Calculated properties

1. Ba2CaTe3 (P-3m1), interstitial Te: r2SCAN+rVV10 with HSE06 band edges transition level ε(+2/+1) measured from the VBM 0.07 eV, transition level ε(+2/+1) measured down from the CBM 2.12 eV, transition level ε(+1/0) measured from the VBM 0.21 eV, transition level ε(+1/0) measured down from the CBM 1.97 eV
2. AgAu2F12 (P-1): r2SCAN+rVV10 C44 10.0 GPa, C55 13.2 GPa, C66 8.0 GPa, C14 -2.4 GPa, C15 0.3 GPa, C16 0.7 GPa
3. YInSe3 (R3m): r2SCAN+rVV10 and r2SCAN effective LO phonon energy ħω_LO 24 meV
4. SrPdRhGe2 (P4/nmm): vdW-DF3-opt2 average DOS within approximately ±0.4 eV of the Fermi level 0.450 states/eV per atom